formula, symmetry, theory, result
ordered In₀.₅Ga₀.₅F₂, Cmcm, r2SCAN shifted to the HSE06 gap, refractive index at long wavelengths 1.75; electronic permittivity 3.07; refractive index at 589 nm 1.82; birefringence at long wavelengths 0.117; birefringence at 589 nm 0.168; Abbe number 15
Ce₂O₂Te, I4/mmm, r2SCAN shifted to the HSE06 gap, refractive index at long wavelengths 2.34; electronic permittivity 5.47; refractive index at 589 nm 2.46; birefringence at long wavelengths 0.080; birefringence at 589 nm 0.073; onset of direct absorption at 1 per μm 2.73 eV